DFT results

Calculations on lanthanum oxyorthosilicate (La2SiO5) [C2/c, No. 15] with r²SCAN yield a mean Bader basin volume (La) of 20.2 Å³, a mean Bader basin volume (Si) of 2.9 Å³ and a mean Bader basin volume (O) of 17.3 Å³.
With r2SCAN+rVV10, we obtain for O13P2Pb8 [C2/m, No. 12] a mean Bader basin volume (Pb) of 23.9 Å³, a mean Bader basin volume (P) of 2.9 Å³ and a mean Bader basin volume (O) of 14.3 Å³.
Calculations on CrIr4Ru [C2/m, No. 12] with r²SCAN yield a mean Bader basin volume (Cr) of 8.9 Å³, a mean Bader basin volume (Ru) of 13.1 Å³ and a mean Bader basin volume (Ir) of 15.3 Å³.
Calculations on Cr3InMg2S8 [R-3m, No. 166] with r²SCAN yield a mean Bader basin volume (Mg) of 6.5 Å³, a mean Bader basin volume (In) of 14.6 Å³, a mean Bader basin volume (Cr) of 9.9 Å³ and a mean Bader basin volume (S) of 27.4 Å³.